Y2NbIr4Ga3 [P-4m2, No. 115] was studied in DFT (r2SCAN), where its shear modulus equals 31.9 GPa, its Young's modulus equals 89.5 GPa, its Poisson ratio equals 0.40, its density equals 11.3 g/cm³ and its hydrostatic bulk modulus equals 151 GPa. CaMg2Se3 [Immm] was studied in DFT (r2SCAN), where its shear modulus equals 39.2 GPa, its Young's modulus equals 96.6 GPa, its Poisson ratio equals 0.23, its density equals 4.02 g/cm³, its hydrostatic bulk modulus equals 59.9 GPa and its universal anisotropy index equals 0.03. Within r2SCAN+rVV10, Y3AlO6 [Cmc2_1, No. 36] is found to have a shear modulus of 72 GPa and a Young's modulus of 188 GPa. Within DFT (r2SCAN), ZrPd4In3 [P4/mmm, No. 123] is found to have a shear modulus of 39.9 GPa, a Young's modulus of 109 GPa, a Poisson ratio of 0.37, a density of 10.1 g/cm³, a hydrostatic bulk modulus of 137 GPa and a universal anisotropy index of 1.6.